Calculated properties

Ag2MnSnSe4 (Pmn2_1) | r2SCAN+rVV10 | elastic stiffness constant C44 10.8 GPa | elastic stiffness constant C55 9.1 GPa | elastic stiffness constant C66 8.2 GPa